First-principles data

We ran DFT (PBEsol) on K2S [Fm-3m] and found that its cell volume V is 391.6 Å³ and its number of atoms in the cell is 12.
When cubic Ga4AsP3 [#215] is calculated with DFT (PBEsol), the unit cell volume (8 atoms) is 165.7 Å³ and the volume per atom is 20.71 Å³.
We ran r2SCAN meta-GGA on orthorhombic Fe5Be2P [#46] and found that its cell volume V is 331.2 Å³ and its number of formula units Z is 4.
When orthorhombic InGa3AsPSb2 [#24] is calculated with DFT (PBEsol), the unit cell volume is 839.5 Å³ and the number of atoms in the cell is 32.
When tetragonal AlGa3P2N2 [#139] is calculated with DFT (PBEsol), the conventional cell volume is 208.4 Å³ and the number of formula units Z is 2.
When triclinic C16H10BrNO4 [#2] is calculated with r2SCAN+rVV10, the volume of the conventional unit cell (64 atoms) is 665.6 Å³.
We ran DFT (PBE) on MnF3 [Pm-3m] and found that its volume of the conventional unit cell (4 atoms) is 57.76 Å³.
We ran DFT (PBEsol) on ZrZn3 [P63/mmc] and found that its volume of the unit cell is 125.7 Å³ and its number of atoms in the cell is 8.
We ran r2SCAN+U on monoclinic Zn4V2O9 [#4] and found that its cell volume is 722.4 Å³, its number of atoms in the cell is 60 and its volume per atom is 12.04 Å³.
When trigonal Zr4Mo2C3 [#156] is calculated with r2SCAN meta-GGA, the conventional cell volume (9 atoms) is 138.9 Å³.
We ran HSE06 hybrid DFT on orthorhombic WPt2Co [#65] and found that its unit cell volume is 117.3 Å³ and its number of atoms in the cell is 8.
When RaGe2 [I41/amd] is calculated with r2SCAN meta-GGA, the unit-cell volume is 363.7 Å³ and the number of formula units Z is 4.
We ran PET-MAD-S 1.6 (machine-learned potential) on BaCa2PBi [P4mm] and found that its volume of the conventional unit cell is 193.6 Å³, its number of atoms in the cell is 5 and its volume per atom is 38.71 Å³.
We ran r2SCAN+rVV10 on MgS [F-43m] and found that its volume of the conventional unit cell (8 atoms) is 180.1 Å³.
When triclinic KAsP2O7 [#2] is calculated with r2SCAN meta-GGA, the unit cell volume (Z = 2) is 346.1 Å³ and the volume per atom is 15.73 Å³.
We ran DFT (PBE) on tetragonal FeRu3Zn2Pb2 [#107] and found that its volume of the unit cell (16 atoms) is 260.6 Å³.